DFT results

According to DFT (r2SCAN), KAg₂RhF₆ (space group R3̄, #148) has an electron density of states mass of 0.60 m_e, an effective density of conduction states at 300 K of 1.2e+19 per cm³, a distance to the next conduction band of 0.53 eV, a hole mass of 11 m_e, a hole density of states mass of 18 m_e and an effective density of valence states at 300 K of 1.9e+21 per cm³.

At the DFT (r2SCAN) level, Cs₂AlF₆ (space group Fm3̄m, #225) shows an electron density of states mass of 27 m_e, an effective density of conduction states at 300 K of 3.6e+21 per cm³, a hole density of states mass of 29 m_e, an effective density of valence states at 300 K of 3.9e+21 per cm³, a distance to the next valence band of its spin of 0.00 eV and a distance to the valence top of the other spin of 0.33 eV.

According to DFT (r2SCAN), Li2MgGeSe4 (space group Pmn21) has an electron density of states mass of 1.2 m_e, an effective density of conduction states at 300 K of 3.3e+19 per cm³, a distance to the next conduction band of 0.00 eV, a hole mass of 1.3 m_e, a hole density of states mass of 2.1 m_e and an effective density of valence states at 300 K of 7.8e+19 per cm³.

At the DFT (r2SCAN) level, RaFeN₃ (space group Cmcm, #63) shows an electron density of states mass of 1.6 m_e, an effective density of conduction states at 300 K of 5.2e+19 per cm³, a distance to the next conduction band of its spin of 0.46 eV, a hole mass of 3.4 m_e, a hole density of states mass of 8.6 m_e and an effective density of valence states at 300 K of 6.4e+20 per cm³.

At the DFT (r2SCAN) level, Sr₂BeHfS₅ (space group Cmc2₁, #36) shows an electron density of states mass of 0.77 m_e, an effective density of conduction states at 300 K of 1.7e+19 per cm³, a distance to the next conduction band of 0.26 eV, a hole mass of 1.5 m_e, a hole density of states mass of 1.9 m_e and an effective density of valence states at 300 K of 6.5e+19 per cm³.

According to DFT (r2SCAN), ErYMgS4 (space group Imma) has an electron density of states mass of 0.46 m_e, an effective density of conduction states at 300 K of 7.8e+18 per cm³, a distance to the next conduction band of 0.41 eV, a hole mass of 1.3 m_e, a hole density of states mass of 2.3 m_e and an effective density of valence states at 300 K of 9e+19 per cm³.

At the DFT (r2SCAN) level, Fr₃BeH₅ (space group I4/mcm, #140) shows an electron density of states mass of 1.8 m_e, an effective density of conduction states at 300 K of 6.1e+19 per cm³, a distance to the next conduction band of 0.01 eV, a hole mass of 0.65 m_e, a hole density of states mass of 0.64 m_e and an effective density of valence states at 300 K of 1.3e+19 per cm³.

At the r²SCAN+rVV10 level, K3PrTb2Se6 (space group C2/m) shows an electron density of states mass of 1.3 m_e, an effective density of conduction states at 300 K of 3.9e+19 per cm³, a distance to the next conduction band of 0.36 eV, a hole mass of 0.72 m_e, a hole density of states mass of 1.4 m_e and an effective density of valence states at 300 K of 3.9e+19 per cm³.

At the DFT (r2SCAN) level, CaZnTi2O6 (space group C2/c) shows an electron density of states mass of 9.3 m_e, an effective density of conduction states at 300 K of 7.1e+20 per cm³, a distance to the next conduction band of 0.25 eV, a hole mass of 3.4 m_e, a hole density of states mass of 4.3 m_e and an effective density of valence states at 300 K of 2.2e+20 per cm³.

According to r²SCAN+rVV10, Na2TlScBr6 (space group R3) has an electron density of states mass of 8.6 m_e, an effective density of conduction states at 300 K of 6.3e+20 per cm³, a distance to the next conduction band of 0.01 eV, a hole mass of 3.3 m_e, a hole density of states mass of 10 m_e and an effective density of valence states at 300 K of 8e+20 per cm³.

According to r²SCAN+U, GdBiCr₂O₈ (space group Imm2, #44) has an electron density of states mass of 4.0 m_e, an effective density of conduction states at 300 K of 2e+20 per cm³, a distance to the next conduction band of its spin of 0.15 eV, a distance to the conduction bottom of the other spin of 0.84 eV, a hole mass of 3.5 m_e and a hole density of states mass of 2.2 m_e.

At the r²SCAN+U level, alluaudite-type NaCo₃(HAsO₄)₂(AsO₄) shows an electron density of states mass of 0.41 m_e, an effective density of conduction states at 300 K of 6.6e+18 per cm³, a distance to the next conduction band of its spin of 0.24 eV, a hole mass of 18 m_e, a hole density of states mass of 10 m_e and an effective density of valence states at 300 K of 8.2e+20 per cm³.

At the r²SCAN+rVV10 level, AcTeCl (space group P4/nmm, #129) shows an electron density of states mass of 0.41 m_e, an effective density of conduction states at 300 K of 6.6e+18 per cm³, a distance to the next conduction band of 1.34 eV, a hole mass of 1.1 m_e, a hole density of states mass of 1.5 m_e and an effective density of valence states at 300 K of 4.8e+19 per cm³.

According to r²SCAN+U+rVV10, K2TiCl4F (space group P4/mmm) has an electron density of states mass of 17 m_e, an effective density of conduction states at 300 K of 1.8e+21 per cm³, a distance to the next conduction band of its spin of 0.00 eV, a hole mass of 38 m_e, a hole density of states mass of 15 m_e and an effective density of valence states at 300 K of 1.5e+21 per cm³.

According to r²SCAN+U, CoMnO3 (space group C2/m) has an electron density of states mass of 2.6 m_e, an effective density of conduction states at 300 K of 1e+20 per cm³, a distance to the next conduction band of its spin of 0.00 eV, a distance to the conduction bottom of the other spin of 0.88 eV, a hole mass of 4.1 m_e and a hole density of states mass of 4.4 m_e.

At the r²SCAN+rVV10 level, KPbAcO₃ (space group P2₁/m, #11) shows an electron density of states mass of 0.44 m_e, an effective density of conduction states at 300 K of 7.3e+18 per cm³, a distance to the next conduction band of 0.90 eV, a hole mass of 2.7 m_e, a hole density of states mass of 4.9 m_e and an effective density of valence states at 300 K of 2.7e+20 per cm³.